Calculated properties

We ran DFT-r2SCAN on Mg3B7O13F [R3c] and found that its refractive indices for light polarised (across c) is 1.611 and its refractive indices for light polarised (along c) is 1.585.
We ran r2SCAN+U shifted to the HSE06 gap on Li2 Ni3 O8 Sb1 [R-3] and found that its computed onset above band gap is 0.29 eV, its onset of direct absorption at 10 per μm is 2.68 eV, its direct absorption at 589 nm is 0.00 per μm and its efficiency of an ideal solar cell 0.5 μm thick by direct absorption is 9.3 %.
When bct indium is calculated with DFT-r2SCAN, the mean Bader basin volume (In) is 26.3 Å³.
When Au2 La1 O4 Y1 [P-3m1] (1 + 1 superlattice) is calculated with MACE-MPA-0 (machine-learned potential), the formation energy is -2.33 eV per atom.
We ran DFT-PBEsol on Mo1 Nb1 P4 Ta2 [P3m1] and found that its volume is 15.1 Å³ per atom.
When a sulfur-on-bismuth antisite defect in bismuth thiophosphate [Ibca] (site 8e at 0 0.25 0.11) is calculated with DD-RSH-CAM, the transition level above valence band (+1/-1) is 0.87 eV and the transition level below conduction band (+1/-1) is 1.65 eV.
When Fe4 Li8 O11 [P1] is calculated with derived from the RPA on the spins' coupling (on r2SCAN+U's orbitals), the lead of the best antiparallel order over parallel spins by the RPA is 36 meV per magnetic atom.
When Ni3 Sc3 Zn1 [Cmcm] is calculated with DFT-r2SCAN, the width of hyperbolic range is 0.00 eV and the mean interband ε2 from 800 to 2500 nm is 41.
We ran DFT-r2SCAN on Hf2 Te3 [R-3] and found that its density of states within about 0.4 eV of the Fermi level is 0.447 states/eV per atom.
We ran DFT-r2SCAN on Co1 Ni1 V6 [Pm-3] and found that its shear modulus is 110 GPa, its Young's modulus is 283 GPa, its Poisson ratio is 0.29, its density is 7.11 g/cm³, its hydrostatic bulk modulus is 222 GPa and its universal anisotropy index is 0.27.
When Ba1 O7 Rb2 U2 [I4/mmm] is calculated with DFT-HSE06, the computed band gap is 3.75 eV.
We ran DFT-r2SCAN on Ba2 O6 Sc2 Sr1 [I4/mmm] (at 600 K) and found that its frequency below which heat is carried in 100 nm grains (50%) is 87 cm-1 and its frequency below which heat is carried in 100 nm grains (90%) is 372 cm-1.
When Ba3 Co1 O5 [P4/ncc] (temperature: 300, grain: 50) is calculated with Boltzmann equation in r2SCAN (remark: without scattering by spins), the mean lattice thermal conductivity at 300 K by the Boltzmann equation in r2SCAN is 1.26 W/(m K), the lattice thermal conductivity in its worst direction at 300 K by the Boltzmann equation in r2SCAN is 1.25 W/(m K), the ratio of the best direction's lattice thermal conductivity to the worst's at 300 K by the Boltzmann equation in r2SCAN is 1.03 and the mean lattice thermal conductivity in r2SCAN at 300 K in grains of 50 nm is 1.1 W/(m K).
We ran DFT-r2SCAN on Nb2 Si1 [I4/mcm] and found that its states at the Fermi level per eV per atom of its element (Nb 4d) is 0.78 and its states at the Fermi level per eV per atom of its element (Si 3p) is 0.056.
When Cu3 Se3 Y1 [R-3] is calculated with DFT-r2SCAN, the volume is 19.7 Å³ per atom.
We ran SevenNet-l3i5 (machine-learned potential) on a neutral platinum-on-calcium antisite defect in Ca1 P1 Pt3 [Pm] (30-atom cell, from the pure elements) and found that its formation energy is 3.89 eV.